Computed values

Crystal; Symmetry; Functional; Result
Cs3Al4Rh2F21; C2221; r²SCAN+rVV10; "unit cell volume 1736 Å³; number of formula units Z 4"
CsKV2F8; P4/nmm; PBE+U; "volume of the unit cell 393.8 Å³; number of atoms in the cell 24; volume per atom 16.41 Å³"
cubic HgRbCl3; Pm-3m, No. 221; r²SCAN; "conventional cell volume 147.8 Å³; number of formula units Z 1; volume per atom 29.55 Å³"
tetragonal Pd2Nb; I4/mmm, No. 139; r²SCAN; conventional cell volume (6 atoms) 95.40 Å³